Within r²SCAN+D4, lead germanate [P3, no. 143] is found to have a conventional cell volume (Z = 3) of 969.6 Å³. BaS5Sn2 [Fd-3m, no. 227] was studied in r²SCAN+rVV10, where its conventional cell volume equals 3721 Å³, its number of formula units Z equals 16 and its volume per atom equals 29.07 Å³. Within DFT (PBEsol), Mn2NiPt [Pmmm, no. 47] is found to have a conventional cell volume of 53.09 Å³, a number of atoms in the cell of 4 and a volume per atom of 13.27 Å³. Within rev-vdW-DF2, Rb2SnClBr5 [I4mm] is found to have a conventional cell volume (Z = 2) of 591.5 Å³ and a volume per atom of 32.86 Å³. Within rVV10, HfZr2TiTe8 [P2/m] is found to have a conventional cell volume of 366.0 Å³, a number of atoms in the cell of 12 and a volume per atom of 30.50 Å³. Within PET-OMAD-S (machine-learned potential), Ag5AlZn2 [I4/mmm, no. 139] is found to have a conventional cell volume of 251.8 Å³ and a number of formula units Z of 2. Within HSE12s, Heusler AlPt2Sc is found to have a conventional cell volume of 255.7 Å³ and a number of atoms in the cell of 16. tantalum nitride [P63/mmc, no. 194] was studied in r²SCAN+D3(BJ)+SOC, where its conventional cell volume equals 41.95 Å³, its number of formula units Z equals 2 and its volume per atom equals 10.49 Å³. Within DFT (r2SCAN), Mo3Nb2W4 [P-3m1, no. 164] is found to have a conventional cell volume of 146.2 Å³ and a number of atoms in the cell of 9. Within DFT (PBEsol), N3P3Rb2 [Fmmm, no. 69] is found to have a conventional cell volume (32 atoms) of 761.0 Å³ and a volume per atom of 23.78 Å³. Within DFT (r2SCAN), As2K2Pd [Cmcm, no. 63] is found to have a conventional cell volume (20 atoms) of 586.8 Å³ and a volume per atom of 29.34 Å³. Ge2In2La2O [I4/mmm, no. 139] was studied in hybrid DFT (HSE06), where its conventional cell volume equals 329.6 Å³ and its number of atoms in the cell equals 14. AlS3Si [P-31m, no. 162] was studied in r²SCAN+D4, where its conventional cell volume equals 196.4 Å³, its number of formula units Z equals 2 and its volume per atom equals 19.64 Å³. Within PET-OMAD-S (machine-learned potential), Ru3Pt2Ag [Cm] is found to have a conventional cell volume of 172.6 Å³ and a number of formula units Z of 2. Ti3C2 MXene [P63/mmc] was studied in DFT (r2SCAN), where its conventional cell volume equals 123.0 Å³ and its number of atoms in the cell equals 10. B12BeN2 [R-3m, no. 166] was studied in r²SCAN+rVV10, where its conventional cell volume (hexagonal axes, 45 atoms) equals 322.6 Å³ and its volume per atom equals 7.170 Å³. C5Mo2Ta2W [P3m1, no. 156] was studied in DFT (PBEsol), where its conventional cell volume (10 atoms) equals 106.2 Å³. Within optB88-vdW, HfTeSe [P3m1] is found to have a conventional cell volume of 85.39 Å³ and a number of atoms in the cell of 3. Ge5KRu2 [I4/mcm, no. 140] was studied in DFT (r2SCAN), where its conventional cell volume equals 728.3 Å³ and its number of formula units Z equals 4. ZrRu2Si2 [I4/mmm] was studied in DFT (r2SCAN), where its conventional cell volume equals 155.2 Å³ and its number of atoms in the cell equals 10. Within hybrid DFT (HSE06), BiCuSr [P-6m2, no. 187] is found to have a conventional cell volume (3 atoms) of 85.29 Å³. Within DFT (PBE), LaU2Se4 [I-42d] is found to have a conventional cell volume of 688.2 Å³ and a number of formula units Z of 4. Within rev-vdW-DF2, CdI2-type hafnium ditelluride is found to have a conventional cell volume of 89.67 Å³ and a number of atoms in the cell of 3. Within DFT (PBEsol), RuPt2NiGe4 [Pm] is found to have a conventional cell volume (8 atoms) of 121.2 Å³.